{"compound": "Sr2IrCd2", "space_group": "C2/m", "method": "r²SCAN", "cell volume [Å³]": 569.4, "number of atoms in the cell": 20}
{"compound": "NiSi", "space_group": "Pmmn", "method": "PBEsol", "cell volume [Å³]": 45.42, "number of atoms in the cell": 4}
{"compound": "NaLu(CO3)2", "space_group": "C2/c", "method": "r²SCAN", "cell volume (Z = 4) [Å³]": 482.8, "volume per atom [Å³]": 12.07}
{"compound": "Hg4S2SeTe", "space_group": "Pmmm", "method": "PBE", "cell volume [Å³]": 194.9, "number of formula units Z": 1}
{"compound": "CdMnI4", "space_group": "Cm", "method": "r2SCAN+rVV10", "cell volume (Z = 6) [Å³]": 1513, "volume per atom [Å³]": 42.02}
{"compound": "Ir3Co4Rh", "space_group": "P4mm", "method": "optPBE-vdW", "cell volume [Å³]": 102.6, "number of formula units Z": 1}
{"compound": "Cd4ZnHgTe6", "space_group": "P1", "method": "HSE06", "cell volume (Z = 1) [Å³]": 410.3}
{"compound": "Li2NiMnTi2O8", "space_group": "C2/m", "method": "r2SCAN+U", "cell volume [Å³]": 287.0, "number of atoms in the cell": 28}
{"compound": "ZnSb2O5", "space_group": "Pbca", "method": "r²SCAN", "cell volume (Z = 8) [Å³]": 816.6}
{"compound": "Ca2YAgSe4", "space_group": "P2/m", "method": "HSE06", "cell volume [Å³]": 201.3, "number of atoms in the cell": 8}
{"compound": "Sc2Hf2Pd9Pt3", "space_group": "I4/mmm", "method": "PET-OMat-S (machine-learned potential)", "cell volume (Z = 2) [Å³]": 515.6}
{"compound": "CrFeAs", "space_group": "P4/nmm", "method": "PBEsol", "remark": "doubtful", "cell volume (6 atoms) [Å³]": 74.53, "volume per atom [Å³]": 12.42}
{"compound": "NaMgCo6Si4", "space_group": "Imm2", "method": "PBE", "cell volume [Å³]": 315.6, "number of formula units Z": 2}
{"compound": "ZnAsS", "space_group": "Pnma", "method": "r²SCAN", "cell volume (Z = 4) [Å³]": 271.5, "volume per atom [Å³]": 22.62}
{"compound": "RbHg3Br7", "space_group": "C2/m", "method": "r2SCAN+rVV10", "cell volume (Z = 2) [Å³]": 698.1}
{"compound": "IrSbSe", "space_group": "Pca21", "method": "PBEsol", "cell volume (Z = 4) [Å³]": 236.8}
{"compound": "SrSn2Si2", "space_group": "P-3m1", "method": "PET-OMat-S (machine-learned potential)", "cell volume (5 atoms) [Å³]": 135.6}
{"compound": "SrTeF6", "space_group": "P21/c", "method": "r²SCAN", "cell volume (Z = 4) [Å³]": 466.6}
{"compound": "W2MoGeSi5", "space_group": "Cm", "method": "r²SCAN", "cell volume (Z = 2) [Å³]": 246.1}
{"compound": "molybdenum", "space_group": "Im-3m", "method": "PET-MAD-S 1.6 (machine-learned potential)", "cell volume (2 atoms) [Å³]": 31.62, "volume per atom [Å³]": 15.81}
{"compound": "Hg4Zn3Se2Te5", "space_group": "R3m", "method": "BEEF-vdW", "cell volume (hexagonal axes, Z = 3) [Å³]": 1382, "volume per atom [Å³]": 32.90}
{"compound": "elemental silver", "space_group": "Fm-3m", "method": "r²SCAN", "cell volume [Å³]": 69.23, "number of atoms in the cell": 4}
{"compound": "NbWS2Se2", "space_group": "P3m1", "method": "LDA", "cell volume (6 atoms) [Å³]": 113.5, "volume per atom [Å³]": 18.92}
{"compound": "RaO", "space_group": "Fm-3m", "method": "r²SCAN", "cell volume [Å³]": 188.3, "number of atoms in the cell": 8, "volume per atom [Å³]": 23.54}